HfOCl₂ (P2₁/m) was studied in r2SCAN+rVV10, where its magnetic moment equals 0.0 μB per atom.
Within r²SCAN, ScNb₄C₅ (I4/m) is found to have a magnetic moment of 0.0 μB per atom.
Within r²SCAN, LiMg₂Ag (Fm-3m) is found to have a magnetic moment of 0.0 μB per atom.
Within r2SCAN+rVV10, V₂WI₁₂ (P-31m) is found to have a magnetic moment of 0.0 μB per atom.
Within GGA-PBE, lead(II) metasilicate (P2₁/c) is found to have a magnetic moment of 0.0 μB per atom.
TiV₂CN₂ (P-6m2) was studied in GGA-PBEsol, where its magnetic moment equals 0.2 μB per atom.
Within r²SCAN, Tl₂AlTeI₃ (P2₁) is found to have a magnetic moment of 0.0 μB per atom.
Within r2SCAN+rVV10, TlInSe2 (R-3m) is found to have a magnetic moment of 0.0 μB per atom.